| formula | space group | functional | result |
|---|---|---|---|
| tetragonal SrAg4In8 | I4/mmm, #139 | r2SCAN | electron phonon coupling lambda 0.55; three lowest branches share of lambda 20 %; superconducting temperature 0.83 K; superconducting temperature anisotropic 0.86 K; superconducting temperature by McMillan's formula 0.95 K; superconducting temperature by Allen and Dynes formula 0.98 K |
| hexagonal Hf5ZnSb3 | P63/mcm, #193 | r2SCAN | electron phonon coupling lambda 0.32; three lowest branches share of lambda 10 %; superconducting temperature 0.00 K; superconducting temperature anisotropic 0.00 K; Sommerfeld coefficient with phonon enhancement 11 mJ/(K² mol of formula units); states of both spins at Fermi level 0.41 per eV per atom |
| tetragonal Ba2Sb | I4/mmm, #139 | PBEsol + spin-orbit coupling | electron phonon coupling lambda 0.78; three lowest branches share of lambda 46 %; superconducting temperature 2.5 K; superconducting temperature anisotropic 3.4 K; superconducting temperature by McMillan's formula 2.6 K; superconducting temperature by Allen and Dynes formula 2.7 K |
| hexagonal Ba4RhAgZn2 | P-6m2, #187 | r2SCAN | electron phonon coupling lambda 0.26; three lowest branches share of lambda 25 %; superconducting temperature 0.00 K; superconducting temperature anisotropic 0.00 K; Sommerfeld coefficient with phonon enhancement 13 mJ/(K² mol of formula units); states of both spins at Fermi level 0.56 per eV per atom |
| cubic Mg2PtAg | Fm-3m, #225 | PBEsol + spin-orbit coupling | electron phonon coupling lambda 0.26; three lowest branches share of lambda 55 %; superconducting temperature 0.00 K; superconducting temperature anisotropic 0.00 K; Sommerfeld coefficient with phonon enhancement 3.8 mJ/(K² mol of formula units); states of both spins at Fermi level 0.32 per eV per atom |